{"compound": "ZnGaAsS", "space_group": "No. 160", "system": "V_{As} center", "method": "r2SCAN with HSE06 band edges", "remark": "further charges may be stable", "emission width at 300 K (electron capture at charge 0) [eV]": 0.33}
{"compound": "triclinic RhBi₂", "system": "CB electrons", "method": "HSE06 + spin-orbit coupling", "Seebeck coefficient at 600 K (doping 1e+18 per cm³) [μV/K]": 8, "Seebeck coefficient at 600 K (doping 1e+19 per cm³) [μV/K]": 7, "Seebeck coefficient at 600 K (doping 1e+20 per cm³) [μV/K]": 1, "Seebeck coefficient at 600 K (doping 1e+21 per cm³) [μV/K]": -34}